Calculations on beta-plutonium sesquioxide with r2SCAN+SOC (remark: other calculations of this phase find no net moment) yield a magnetic moment of 9.69 μB/formula unit. With AM05, we obtain for NiPt intermetallic [R-3m] a net moment per formula unit of 1.00 μB. Calculations on Sr4Ir2O9 [P-3m1] with PBEsol yield a magnetic moment per formula unit of 3.93 μB. Calculations on CrReO4F2 [P1] with r2SCAN+U yield a total spin moment of 0.00 μB/formula unit. With r2SCAN, we obtain for K4BaTa6Si4O26 [Amm2] a magnetic moment of 0.00 μB per formula unit. With r2SCAN, we obtain for Sr3Pb2Ti6SnO18 [P3m1] a net magnetic moment of 0.00 μB per formula unit. Calculations on Ti2RuO5 (titanium ruthenium oxide) [Pmn21] with r2SCAN+U yield a net magnetic moment of 0.11 μB/formula unit. With r2SCAN, we obtain for Al3Sn2F17 (aluminum tin fluoride) [C2/m] a magnetic moment per formula unit of 0.00 μB. With r2SCAN, we obtain for Ca2FeIr3Ga4 intermetallic [P-4m2] a magnetic moment of 2.4 μB/formula unit. With r2SCAN, we obtain for FeWO4Cl [P4/nmm] (remark: not the ground state) a total magnetic moment per formula unit of 5.00 μB. With PBE, we obtain for CsCdAs [P4/nmm] a magnetic moment of 0.00 μB per formula unit. Calculations on Nb3C2N [P63/mmc] with r2SCAN yield a total magnetic moment of 0.00 μB per formula unit. With HSE06, we obtain for Ba(N3)F [P63/mmc] a magnetic moment per formula unit of 0.00 μB. Calculations on HfAg intermetallic [P4/nmm] with r2SCAN yield a total magnetic moment of 0.00 μB per formula unit. With r2SCAN+rVV10, we obtain for CsK2Au3Sb2 (cesium potassium gold antimonide) [R-3m] a total spin moment of 0.00 μB/formula unit. Calculations on MnNiF4 (manganese nickel fluoride) [Cmmm] with PBE yield a total magnetic moment of 3.0 μB/formula unit. Calculations on CsAlW2O8 [Cmcm] with r2SCAN yield a net moment of 0.00 μB per formula unit. Calculations on In2AlN3 (indium aluminum nitride) [Cmc21] with r2SCANh yield a total magnetic moment per formula unit of 0.00 μB. With r2SCAN+U, we obtain for GdAlTiO5 (gadolinium aluminum titanium oxide) [Pbam] (remark: the magnetic order is undecided) a net magnetic moment per formula unit of 0.00 μB. With LDA, we obtain for Ag4Ni intermetallic [C2/m] (remark: doubtful) a net moment of 0.00 μB/formula unit. With PBE0, we obtain for B19 TiPd [Pmma] a net magnetic moment of 1.37 μB per formula unit. With r2SCAN, we obtain for Y3ZrTiPt3 [P-31m] (remark: the magnetic order is undecided) a total spin moment of 0.00 μB per formula unit. With PBEsol, we obtain for SrMn2Cl6 (strontium manganese chloride) [P-31m] (remark: other calculations of this phase find no net moment) a net moment per formula unit of 10.00 μB. Calculations on TiRhAs (titanium rhodium arsenide) [Pnma] with r2SCAN yield a net magnetic moment of 0.00 μB/formula unit.